We ran r2SCAN meta-GGA on TiCu3 in Pmmn and found that its unit-cell volume is 100.8 Å³, its number of formula units Z is 2 and its volume per atom is 12.60 Å³. We ran r2SCAN meta-GGA on MgSn2S3 in I4/mmm and found that its unit-cell volume is 280.0 Å³ and its number of formula units Z is 2. When ferberite (FeWO4) in P2/c is calculated with optB86b-vdW, the unit-cell volume (12 atoms) is 131.4 Å³. When Hf2Ni2AlSb in I-42d is calculated with r2SCAN meta-GGA, the unit-cell volume (24 atoms) is 428.6 Å³. When Ag2SiF6 in Fm-3m is calculated with DFT (PBEsol), the unit-cell volume (Z = 4) is 444.4 Å³. We ran r2SCAN meta-GGA on BaRh2In2 in C2/m and found that its unit-cell volume is 243.8 Å³ and its number of formula units Z is 2. When RbCoMnCl6 in P1 is calculated with r²SCAN+U+rVV10, the unit-cell volume is 247.7 Å³ and the number of atoms in the cell is 9. We ran DFT (PBEsol) on Ba4SbBr5 in C2/m and found that its unit-cell volume is 777.5 Å³, its number of atoms in the cell is 20 and its volume per atom is 38.88 Å³. When RbAgI2 in P-3m1 is calculated with DFT (PBEsol), the unit-cell volume is 141.8 Å³ and the number of atoms in the cell is 4. When Mg2MnF6 in P4_2/mnm is calculated with r²SCAN+U, the unit-cell volume (Z = 2) is 209.0 Å³ and the volume per atom is 11.61 Å³. When GaH2F in P4/mmm is calculated with DFT (PBEsol), the unit-cell volume is 45.79 Å³ and the number of formula units Z is 1. When ZnBr2 in I4_1/acd is calculated with PBE+D3, the unit-cell volume (Z = 32) is 2786 Å³.